Simulation summary

| Formula | Space group | Case | Theory | Remark | Result | experiment |
|---|---|---|---|---|---|---|
| Ti4CN3 | Pmmm | - | optB88-vdW | - | heat of formation -1.75 eV per atom | - |
| Ra2CoNbO6 | I4/mmm | - | r²SCAN+U | - | mh (∥ ab) 1.7 m_0; hole mass parallel to the c-axis 0.82 m_0 | - |
| Hf3Pd2AuAl3 | P-62m | - | r²SCAN | - | bulk resistivity times mean free path along the axis where the product is largest 46.4 ×10⁻¹⁶ Ω m² | - |
| Ni3Sb | Pm-3m | - | PBEsol | without LO-TO splitting | maximum zone-center phonon frequency (no LO-TO splitting) 254 cm-1 | - |
| (100)-oriented Mg2Ru2Sn surface | P4/mbm | t_film = 9.9 Å | PBEsol | - | electron work function 3.92 eV | - |
| Ba2YCu5S6 | C2/m | calculated at 300 K | r²SCAN | - | κL along a 1.0 W/m-K; lattice thermal conductivity along the b axis 1.8 W/m-K; κph ∥ c 1.1 W/m-K | - |
| CoMnAlO4 | P4_122 | - | r²SCAN+U | - | energy above the ground-state hull 83 meV/atom; ρ_calc 4.79 g/cm3 | - |
| Hf2TiWAl3 | P6mm | - | r²SCAN | - | total magnetic moment per atom 0.00 μB/atom | - |
| Al4SiC4 | P6_3mc | C 1s photoelectron line | HSE06 | - | EB measured from E_VBM 280.84 eV | - |
| Bi2GeO5(110) (Cmc2_1) covered by HfGeTe4(010) (Cmc2_1) | - | - | r²SCAN+rVV10 | - | work of separation (WoS) 0.265 J m-2; shortest interfacial contact distance 2.72 Å; interfacial dipole energy 0.480 eV | - |
| Au7In6Sb2 | P-3m1 | V_In⁰ defect (site 3 of 3), relative to the pure elements, supercell of 45 atoms | HSE06 | doubtful: it includes the strain energy of another functional's geometry | defect formation enthalpy ΔHf 0.99 eV | - |
| Fd-3m Ge(110) on I-42d CuInSe2(110) | - | - | r²SCAN+rVV10 with dielectric-dependent hybrid r²SCAN band edges | - | barrier height for holes going from the film to the substrate 0.70 eV | the interface of Ge with CuInSe2: valence band offset = 0.48 eV (Ge's edge is the higher, amorphous Ge on fractured CuInSe2, staggered gaps, photoemission) |
| Ni4Cu2Zn3 | C2/m | - | r²SCAN | - | Fermi-level density of states 0.63 per eV per atom | - |
| Zr2MnIr3 | R-3m | - | r²SCAN | metallic, and in good metals electrons carry most of the heat | ratio of bulk to shear moduli (K/G) 2.06; speed of longitudinal sound waves 5.15 km s⁻¹; vt 2.80 km s⁻¹; average speed of sound 3.12 km s⁻¹; Debye temperature TD 365 K; minimum lattice thermal conductivity κ_min 0.92 W/m-K | - |
| Ba3Sr4O7 | Immm | -3.6% uniaxial strain along [001] | r²SCAN | - | a 3.810 Å; lattice parameter b 5.374 Å; c 25.51 Å; ρ_calc 5.560 g/cm3; mean nearest-neighbour (NN) spacing 2.591 Å; minimum distance from Sr to its nearest neighbors 2.505 Å | - |
| 9R perovskite barium metasilicate | - | - | SevenNet-l3i5+D3(BJ) (machine-learned potential) | - | heat of formation -2.83 eV per atom | BaSiO3 (amorphous): formation enthalpy = -376 kcal/mol, or -3.26 eV/atom (298 K, glassy) |
| BaAgAuSiTe4 | C2 | - | r²SCAN+rVV10 | - | Si 3p orbital occupancy per atom 2.5; Te 5s orbital occupancy per atom 1.8; DOS-weighted average of E − E_VBM over occupied Te 5s states -11.71 eV; Te 5p orbital occupancy per atom 4.6; DOS-weighted average of E − E_VBM over occupied Te 5p states -3.19 eV | - |
| Hf2Zr2Ti3N7 | R3m | Pb_Ti defect (site 3 of 3), doped with 11.1% lead | LDA | - | D(E) averaged from about 0.4 eV below to about 0.4 eV above EF 0.349 states/eV per atom | - |
| MgSiAsP | Cc | electron carriers | r²SCAN + spin-orbit coupling | - | maximum power factor divided by relaxation time at 300 K with a Seebeck coefficient magnitude of at least 100 μV/K 2.4 ×10¹⁰ W/(m K² s); maximum power factor divided by relaxation time at 600 K with a Seebeck coefficient magnitude of at least 100 μV/K 11 ×10¹⁰ W/(m K² s); maximum power factor divided by relaxation time at 900 K with a Seebeck coefficient magnitude of at least 100 μV/K 40 ×10¹⁰ W/(m K² s) | - |
| Au4AtCl3 | Cmm2 | - | r²SCAN+rVV10 shifted to the HSE06 gap | - | zero-frequency electronic refractive index 2.45; electronic contribution to the dielectric constant 5.99; n at 589 nm 2.63; long-wavelength birefringence 0.098; birefringence Δn at 589 nm 0.178; photon energy at which the direct absorption coefficient reaches 1 μm⁻¹ 2.76 eV | - |
| CoSn | Pnma | - | r²SCAN | - | total magnetic moment per atom 0.00 μB/atom | - |
| Bi2ScAlO6 | P2_1/c | - | r²SCAN | - | modulus of rigidity 78.2 GPa; Young's modulus (Y) 205 GPa; Poisson's ratio ν 0.31; ρ_calc 8.16 g/cm3; inverse volume compressibility 181 GPa; universal anisotropy index A^U 0.31 | - |
| Cu3NiAl8 | Pm-3m | - | PET-OMat-S (machine-learned potential) | - | Hill-averaged shear modulus GH 39.49 GPa; E_VRH 103.8 GPa; elastic modulus C11 139.6 GPa; elastic modulus C12 69.70 GPa; elastic modulus C44 42.87 GPa; Poisson's ratio from the Hill-averaged bulk and shear moduli 0.314 | - |
| gamma-Ge3N4 | Fd-3m | - | r²SCAN | - | ρ_calc 6.52 g/cm3; energy relative to competing phases 98 meV/atom; atomisation energy per atom 4.43 eV per atom | density = 6.57 g/cm³ (γ, spinel) |